Calculated properties

According to r2SCAN+rVV10, amorphous Si70Y30 oxide (remark: a learned potential made the glass) has a cv (harmonic, 500 K) of 0.764 J/g·K and a cv (harmonic, 600 K) of 0.807 J/g·K. According to r2SCAN+rVV10, glassy zirconium titanium strontium silicon oxide (Zr0.29Ti0.28Sr0.23Si0.2O1.77) (remark: a learned potential made the glass) has a cv (harmonic, 100 K) of 0.218 J/g·K, a cv (harmonic, 150 K) of 0.330 J/g·K, a cv (harmonic, 200 K) of 0.417 J/g·K, a cv (harmonic, 250 K) of 0.483 J/g·K, a cv (harmonic, 300 K) of 0.534 J/g·K and a cv (harmonic, 400 K) of 0.601 J/g·K.